orthorhombic CaS2 (Immm) was studied in SevenNet-l3i5 (machine-learned potential), where its frequency of the lowest Γ-point optical mode (negative values denote imaginary frequencies) equals 126.9 cm-1.